DFT results

r2SCAN+DMFT at 600 K with a fixed double counting, paramagnetic predicts that FeCo (space group P63/mmc) (double counting: fixed, kelvin: 600) has a paramagnetic DMFT band gap of 0.0 eV, a largest persistent on-site moment along one axis in the paramagnetic DMFT solution of 1.60 Bohr magnetons and a largest instantaneous local magnetic moment along one axis from DMFT of 2.31 Bohr magnetons. When FeCo (phase not stated) is measured, the band gap is 0 eV (metallic, no gap).
r2SCAN gives CoPdGe4 (space group R-3m) a plasma frequency of 4.65 eV, an rms Fermi velocity ⟨v_F²⟩^(1/2) of 6.51 ×10⁵ m/s, a ρ0λ product of 16.4 ×10⁻¹⁶ Ω m², a smallest principal plasma frequency of 3.80 eV, a largest principal plasma frequency of 5.03 eV and a ρλ product along the best axis of 14.7 ×10⁻¹⁶ Ω m².
HSE06 predicts that a vacancy on the La sublattice (VLa) in La4Si2O7Se3 (space group I41/amd) (site 16h at 0 0.01 0.33) has a charge-state transition level (−/3−) referenced to the VBM of 0.80 eV and a charge-state transition level (−/3−) under the CBM of 2.53 eV.
r2SCAN predicts that La2Ir2Cu (space group Immm) has an unscreened plasma energy ħω_pl of 4.1 eV, a vF,rms of 0.49 ×10⁶ m/s, a logarithmic average phonon frequency ω_log of 7.4 meV, an Allen–Dynes root-mean-square phonon frequency ω2 of 9.4 meV, a λ⟨ω²⟩ of 57 meV² and a phonon energy at 50% of the integrated e-ph coupling strength λ of 7.5 meV.
r2SCAN+rVV10 gives BaSrIr (space group P21/m) a principal EFG component Vzz at the Ba site of -11.0 ×10²¹ V/m², a Ba-site field-gradient asymmetry parameter of 0.15, an unsigned quadrupole coupling constant (QCC) of Ba of 62.6 MHz, a position of the highest-frequency peak in the barium NQR spectrum of 31.4 MHz, a principal EFG component Vzz at the Sr site of -7.41 ×10²¹ V/m² and a Sr-site field-gradient asymmetry parameter of 0.36.
r2SCAN+rVV10 gives Li3TaTe4 (space group P-43m) a modulus of rigidity of 4 GPa and a Young modulus of 11 GPa.
r2SCAN gives Hf2Mn5B4 (space group Fmmm) a resistivity–mean free path product along the worst axis of 34.1 ×10⁻¹⁶ Ω m².
HSE06 predicts that CaFe2Al3 (space group P4/mmm) has a minimum optical phonon frequency ω_min at the Γ point (imaginary modes negative) of 107.0 1/cm.
r2SCAN shifted to the HSE06 gap gives CsGeON (space group Pca21) a long-wavelength limit of the optical refractive index n∞ of 1.89, a high-frequency dielectric constant ε∞ of 3.56, a refractive index at 589 nm of 1.92, a birefringence Δn at long wavelengths of 0.050, a Δn at 589 nm of 0.056 and an Abbe number Vd of 35.
PET-OMat-S (machine-learned potential) predicts that CuAg (space group Pmmn) has a formation energy of 0.12 eV/atom.
r2SCAN+U+rVV10 predicts that TiCl3 (space group C2/c) has an average net Bader charge per Ti atom of 1.92 e and an average net Bader charge per Cl atom of -0.64 e.
r2SCAN gives Nd3FeGaS7 (space group P63) an effective mass of holes in the a–b plane of 26 m0 and a mh* (∥ c) of 1.7 m0.